Within SevenNet-0 (machine-learned potential), Ni₂AgCu₂In (space group P3m1, #156) is found to have a unit-cell volume (Z = 1) of 82.81 Å³.

PbBe4SSe4 (space group Imm2) was studied in PET-MAD-S 1.6 (machine-learned potential), where its unit-cell volume equals 397.2 Å³ and its number of formula units Z equals 2.